PBE+U gives RbMnCrF6 [#74] (remark: other calculations of this phase find no net moment) a total spin moment of 8.00 μB per formula unit.

r2SCAN gives Ga2O3 [#206] a magnetic moment of 0.00 μB per formula unit.

r2SCAN+rVV10 gives LaAlN2 [#152] a magnetic moment per formula unit of 0.00 μB.

r2SCANh predicts that luzonite-type InGa3P4 [P-43m] has a M_tot of 0.00 μB per formula unit.